Calculated properties

tetragonal NaCu2CmF8 [I422, no. 97]
functional: r2SCAN+U
quadrupole coupling size (Cu): 85.4 MHz
highest NQR line (Cu): 42.7 MHz
field gradient Vzz (F): 8.04 ×10²¹ V/m²
field gradient's asymmetry (F): 0.37

Ag8BiTe6 [R-3]
functional: r2SCAN+rVV10
field gradient Vzz (Bi): 14.8 ×10²¹ V/m²
field gradient's asymmetry (Bi): 0.00
quadrupole coupling size (Bi): 151 MHz
highest NQR line (Bi): 25.2 MHz
field gradient Vzz (Te): -13.5 ×10²¹ V/m²
field gradient's asymmetry (Te): 0.11

BaAgScTe2Se [Cmcm], Se vacancy, in the growth that favours it most
functional: r2SCAN+rVV10 with HSE06 band edges
remark: further charges may be stable; By its imaginary polar vibration the perfect crystal would distort at 0 K, and these numbers are for the undistorted form
formation energy with Fermi level at valence band top (charge +2): 0.64 eV
formation energy with Fermi level at valence band top (charge +1): 0.88 eV
formation energy with Fermi level at valence band top (charge 0): 1.14 eV

tetragonal Hf3ZrO8 [I-42m, no. 121], Co_Hf, site 4d at 0 0.5 0.25
functional: HSE06
remark: further charges may be stable
zero phonon line (electron capture at charge -1): 4.22 eV
relaxation energy (electron capture at charge -1): 1.26 eV
mean phonon energy (electron capture at charge -1): 63 meV
lower bound on the Huang Rhys factor (electron capture at charge -1): 20.1
classical barrier to nonradiative capture (electron capture at charge -1): 1.74 eV
emission peak if radiative (electron capture at charge -1): 2.96 eV

Bi5O7I [Ibca]
functional: r2SCAN+rVV10 shifted to the HSE06 gap
onset of direct absorption at 1 per μm: 3.92 eV
calculated onset above band gap: 0.21 eV
onset of direct absorption at 10 per μm: 4.15 eV
direct absorption at 589 nm: 0.00 per μm
efficiency of an ideal solar cell 0.5 μm thick by direct absorption: 0.1 %

TiSi2(010) [Cmcm]/BaPd(010)
functional: r2SCAN+rVV10
shortest distance across: 2.40 Å

monoclinic Ag3IBr6 [P21, no. 4]
functional: r2SCAN+rVV10
energy above hull: 60 meV/atom
cohesive energy: 2.22 eV/atom
density: 5.04 g/cm³
formation energy with spin-orbit coupling: -0.234 eV/atom

tetragonal LiHf4N5 [I4/m, no. 87], (001) facet
functional: r2SCAN
surface energy: 1.48 J/m2